orthorhombic ScSi(001) grown on cubic Au(111) by r²SCAN+rVV10 → W<sub>sep</sub> 2.74 J/m2, shortest film–substrate distance 2.43 angstrom, contact potential -1.67 eV
O<sub>6</sub>TiVZr [Pna2<sub>1</sub>] by r²SCAN+U → E<sub>f</sub> -3.19 eV atom⁻¹
V<sub>11</sub>W<sub>2</sub> [R-3m] by DFT-r2SCAN → E<sub>f</sub> 0.04 eV atom⁻¹
Mg<sub>2</sub>Pt<sub>3</sub>Y<sub>3</sub> [P6<sub>3</sub>/mcm] by DFT-r2SCAN → width of the hyperbolic region 0.00 eV, mean imaginary part of the interband dielectric function from 800 to 2500 nm 44
Ga<sub>4</sub>Pd<sub>3</sub>PtSr<sub>2</sub> [P-4m2] by DFT (LDA) → DOS near E<sub>F</sub> (about ±0.2 eV) 0.586 states/eV per atom
IrPt<sub>4</sub>Rh<sub>3</sub> [C2/m] by DFT-r2SCAN → bare intraband plasma frequency ħω_p 7.65 eV, minimum unscreened plasma energy over polarizations 7.37 eV, LSPR quality factor −ε′/ε″ (λ = 633 nm) 1.3, percentage of solar radiation absorbed by an opaque slab 17 %, luminous transmittance of a 10 nm thick film 13 %, width of the hyperbolic region 0.00 eV
chalcopyrite Ga<sub>0.5</sub>Al<sub>0.5</sub>As, substitutional Si on the Al site (SiAl) by r²SCAN with HSE06 band edges → no. of unpaired electrons for defect charge +1 0.00, no. of unpaired electrons for defect charge 0 1, no. of unpaired electrons for defect charge -1 0.00
C<sub>3</sub>Mo<sub>2</sub>Nb<sub>2</sub> [C2/m] by DFT-r2SCAN → stiffness coefficient c<sub>46</sub> -14.9 GPa
BiGdO<sub>6</sub>Sr<sub>2</sub> [P2<sub>1</sub>/c] by DFT-r2SCAN (remark: without LO-TO splitting) → highest phonon wavenumber at q = 0 (without LO–TO splitting) 648 cm⁻¹
CCo<sub>2</sub>GeNp [Cmcm] by DFT-r2SCAN → cohesive energy E<sub>c</sub> 5.37 eV atom⁻¹, ρ 10.6 g/cm3, energy of formation including the spin-orbit interaction -0.298 eV atom⁻¹
Cd<sub>2</sub>Yb [P6<sub>3</sub>/mmc] by DFT-r2SCAN → stiffness coefficient c<sub>11</sub> 92.8 GPa, stiffness coefficient c<sub>12</sub> 33.5 GPa, stiffness coefficient c<sub>13</sub> 28.8 GPa, stiffness coefficient c<sub>33</sub> 102 GPa, stiffness coefficient c<sub>44</sub> 26.8 GPa
CuAlCr4Te8 [F-43m] by r²SCAN+rVV10 → net spin moment 0.00 μ_B/atom
marcasite-type As<sub>2</sub>Ru, (101) surface, terminated by As over Ru, from the bulk band edges by DFT-r2SCAN → surface ionization energy 4.99 eV
hexagonal perovskite H<sub>3</sub>MgRb [P6<sub>3</sub>/mmc] by DFT-r2SCAN → calculated E<sub>g</sub>^dir 3.56 eV
Co<sub>3</sub>La<sub>4</sub>MnO<sub>12</sub> [P-1] by r²SCAN+U → DOS effective mass m<sub>d</sub>* of the conduction band 2.3 m_0, effective density of states in the conduction band at 300 K 8.5e+19 cm^-3, energy separation to the next conduction band of the same spin 0.10 eV, energy of the opposite-spin conduction band minimum above the CBM 1.03 eV, effective mass (holes) 0.49 m_0, hole DOS mass m<sub>dh</sub> 0.69 m_0
B<sub>2</sub>CCeIr<sub>2</sub> [I4/mmm] by DFT-r2SCAN → EFG asymmetry parameter η at the B site 0.00